Crystal	Symmetry	System	Method	Computed smallest valence-to-conduction band gap at the same k-point [eV]
BeZn3Se4(11-20) surface	No. 160	9.7 Å thick film	vdW-DF3-opt1	1.926